First-principles data

- ordered Sr2Au3Al0.5Ga0.5 (#42): PET-OMAD-S (machine-learned potential) unit cell volume 1178 Å³, number of atoms in the cell 48
- TiNb3O8 (Immm): DFT (r2SCAN) conventional cell volume (24 atoms) 274.8 Å³
- GaAg2BaS4 (#121): DFT (r2SCAN) volume of the unit cell 367.8 Å³, number of atoms in the cell 16
- Sc2CdO4 (#227): DFT (r2SCAN) unit cell volume 728.6 Å³, number of formula units Z 8